Simulation summary

CuC4NH3I in P-1 by r²SCAN+rVV10 → energy above hull 197 meV/atom, cohesive energy 4.86 eV/atom, density 3.36 g/cm³, formation energy with spin-orbit coupling -0.035 eV/atom
BaTa2O6 (barium metatantalate) in Pbam, orthorhombic by r2SCAN → energy above hull 0.0 meV/atom, cohesive energy 7.17 eV/atom, density 7.93 g/cm³, formation energy with spin-orbit coupling -3.280 eV/atom [lab value: BaTa2O6 (hexagonal, P6/mmm): density 7.65 g/cm³ (experimental density)]
Tl2B2Se7 in C2/c by r²SCAN+rVV10 → energy above hull 0.0 meV/atom, cohesive energy 3.56 eV/atom, density 5.82 g/cm³, formation energy with spin-orbit coupling -0.243 eV/atom
NH4MoO3(IO3) in Pna21 by r²SCAN+U → energy above hull 155 meV/atom, density 3.80 g/cm³, formation energy with spin-orbit coupling -0.971 eV/atom